DFT results

Fe2Si2O7 (Aea2) | r2SCAN+U | V/N: 15 Å^3/atom
rhombohedral Eu₂PI (R3̄m) | r2SCAN+rVV10 | bulk-to-shear modulus ratio: 1.42 | P-wave velocity VP: 3.35 km/s | vt: 2.02 km/s | mean sound speed: 2.23 km/s | Debye temperature (ΘD): 211 K | κL,min: 0.42 W/(m·K)
tetragonal LiAg₅Br₈ (I4̄) | r2SCAN+rVV10 | (ρλ)_max (worst transport axis): 85.6 ×10⁻¹⁶ Ω m²
TiS₂ (0001)/TiPtSn (110) | r2SCAN+rVV10 | work of separation: 1.40 J m-2 | d_min (film–substrate): 2.35 angstrom | interface dipole: 1.62 eV